Simulation summary

Calculations on Ga₃LuBa₂O₈ [P4/mmm, #123] with r2SCAN+rVV10 yield a total spin moment per formula unit of 0.00 μB.

With PBEsol, we obtain for RhFe₂Cr [I4/mmm, #139] (remark: doubtful) a total spin moment per formula unit of 2.40 μB.

Calculations on TiBiO₃ [P1, #1] with r2SCAN+U+rVV10 yield a total spin moment per formula unit of 0.00 μB.

With r2SCAN+U, we obtain for Mn₈Ca₃SrO₁₆ [Pm, #6] a total spin moment per formula unit of 0.00 μB.

With r²SCAN, we obtain for Ga₂Ni₄FeMn [P4/mmm, #123] a total spin moment per formula unit of 8.85 μB.

With r²SCAN, we obtain for InHf₃ [Pm3̄m, #221] a total spin moment per formula unit of 0.00 μB.

Calculations on stannite copper manganese tin sulfide [I4̄2m, #121] with PBE yield a total spin moment per formula unit of 0.00 μB.

Calculations on Pt₃ReDy₂Si₄ [P4̄m2, #115] with PBEsol (remark: another spin order may be lower) yield a total spin moment per formula unit of 9.54 μB.

Calculations on Al₂B₅ [P3̄m1, #164] with r²SCAN yield a total spin moment per formula unit of 0.00 μB.

Calculations on SrAsBr [P4mm, #99] with r2SCAN+rVV10 yield a total spin moment per formula unit of 0.00 μB.

With r2SCAN+rVV10, we obtain for Zn₂CaSb₂ [P3̄m1, #164] a total spin moment per formula unit of 0.00 μB.

Calculations on Cu₂AgSbTe₄ [I4̄, #82] with HSE06 yield a total spin moment per formula unit of 0.00 μB.

With r2SCAN+rVV10, we obtain for CuIn2PSe2 [I-4m2] a total spin moment per formula unit of 0.00 μB.

With r2SCAN+U, we obtain for MnCeTeO₆ [P3̄1c, #163] a total spin moment per formula unit of 5.00 μB.

With r2SCAN+U, we obtain for TiYO₃ [Cc, #9] (remark: the magnetic order is undecided) a total spin moment per formula unit of 0.33 μB.

Calculations on VNa₂O₃ [Fddd, #70] with r2SCAN+U (remark: the magnetic order is undecided) yield a total spin moment per formula unit of 1.00 μB.